Computed values

We ran LDA on ThSc3 (space group Pm-3m) and found that its cell volume (4 atoms) is 96.90 Å³ and its volume per atom is 24.22 Å³.

When Y2SSe2 (space group R-3m, rhombohedral) is calculated with PET-OMAD-S+D3(BJ) (machine-learned potential), the unit-cell volume (hexagonal axes, Z = 3) is 368.4 Å³.

When Zr3Mn2Au (space group P4/mmm, tetragonal) is calculated with PBEsol, the unit-cell volume is 101.0 Å³, the number of formula units Z is 1 and the volume per atom is 16.84 Å³.

We ran r2SCAN on LiNi3Si (space group Cmcm, orthorhombic) and found that its unit cell volume is 206.0 Å³, its number of formula units Z is 4 and its volume per atom is 10.30 Å³.

We ran PBEsol on TiMo2Si6 (space group C222) and found that its unit cell volume (Z = 2) is 241.1 Å³.

We ran PBEsol on LiTiPb2O6 (space group R3) and found that its unit cell volume (hexagonal axes) is 375.8 Å³, its number of atoms in the cell is 30 and its volume per atom is 12.53 Å³.

When Cu6AuSn (space group P-6m2, hexagonal) is calculated with PBEsol, the unit cell volume is 106.0 Å³ and the number of formula units Z is 1.

We ran PBEsol on Pb4SnSe4Te (space group R3m, rhombohedral) and found that its conventional cell volume (hexagonal axes, Z = 3) is 864.8 Å³.

We ran r2SCAN+rVV10 on defect chalcopyrite ZnAl2Se4 and found that its cell volume (Z = 2) is 332.6 Å³.

We ran PBE on Lu2(CN2)3 (space group R32, rhombohedral) and found that its volume of the conventional unit cell (hexagonal axes, Z = 3) is 513.1 Å³.

We ran BEEF-vdW on Pb4SSe2Te (space group P4/mmm, tetragonal) and found that its cell volume V is 253.3 Å³ and its number of formula units Z is 1.

When Hf3Fe4Al (space group R-3m) is calculated with rVV10, the cell volume V (hexagonal axes, 24 atoms) is 353.4 Å³.

We ran r2SCAN on Hf2Ni (space group I4/mcm, tetragonal) and found that its volume of the conventional unit cell (Z = 4) is 212.6 Å³.

We ran MACE-MPA-0 (machine-learned potential) on ZrNi6Si4 (space group P-6m2, hexagonal) and found that its unit cell volume is 135.8 Å³ and its number of atoms in the cell is 11.

When Sc2RuAl (space group Fm-3m, cubic) is calculated with r2SCAN, the unit-cell volume is 284.0 Å³, the number of atoms in the cell is 16 and the volume per atom is 17.75 Å³.

We ran rev-vdW-DF2 on Rb2MgBiBr (space group P4/nmm, tetragonal) and found that its cell volume is 383.8 Å³ and its number of formula units Z is 2.

When WO2I2 (space group C2/c) is calculated with r2SCAN+rVV10, the unit cell volume is 490.4 Å³ and the number of formula units Z is 4.

We ran SevenNet-l3i5 (machine-learned potential) on NiPd3Ge4 (space group Pm) and found that its unit cell volume is 127.3 Å³, its number of formula units Z is 1 and its volume per atom is 15.92 Å³.

When LaNbO4 (space group P4/nbm, tetragonal) is calculated with HSE06, the volume of the unit cell is 166.3 Å³ and the number of formula units Z is 2.

When TiCrC (space group P4/nmm, tetragonal) is calculated with MACE-MPA-0 (machine-learned potential), the unit-cell volume is 65.62 Å³, the number of atoms in the cell is 6 and the volume per atom is 10.94 Å³.

When SnWO5 (space group Pm) is calculated with PBEsol, the volume of the conventional unit cell is 95.05 Å³ and the number of formula units Z is 1.

We ran r2SCAN on HfNi2B2C (space group I4/mmm, tetragonal) and found that its unit cell volume (Z = 2) is 119.3 Å³.

When Sn2Mo3O8 (space group P3m1) is calculated with r2SCAN+rVV10, the cell volume V is 193.8 Å³ and the number of formula units Z is 1.

When CaMg2P2O8 (space group P-3, trigonal) is calculated with HSE06, the unit cell volume is 175.2 Å³ and the number of formula units Z is 1.

We ran r2SCAN+D3(BJ) on dimorphite (As4S3) and found that its conventional cell volume is 738.3 Å³ and its number of atoms in the cell is 28.

We ran r2SCAN+rVV10 on chalcopyrite MgSiAs2 and found that its cell volume V (16 atoms) is 371.0 Å³ and its volume per atom is 23.19 Å³.

When CdZn3O4 (space group Pm, monoclinic) is calculated with PBEsol, the unit cell volume is 102.0 Å³ and the number of formula units Z is 1.

When Ca4CuNi3Si8 (space group C2/m, monoclinic) is calculated with PBEsol, the volume of the unit cell is 546.1 Å³ and the number of formula units Z is 2.

When rhombohedral perovskite BiAlO3 is calculated with PBEsol, the conventional cell volume (hexagonal axes, 30 atoms) is 330.3 Å³ and the volume per atom is 11.01 Å³.

When ZrTi5Zn2In4 (space group I4mm) is calculated with PBEsol, the unit cell volume (24 atoms) is 425.4 Å³.

We ran MACE-MPA-0 (machine-learned potential) on Zr2CrRh (space group Cmmm, orthorhombic) and found that its cell volume (16 atoms) is 279.5 Å³.

We ran PET-OMAD-S (machine-learned potential) on Sc2AsN (space group P4/mmm, tetragonal) and found that its cell volume is 63.25 Å³, its number of atoms in the cell is 4 and its volume per atom is 15.81 Å³.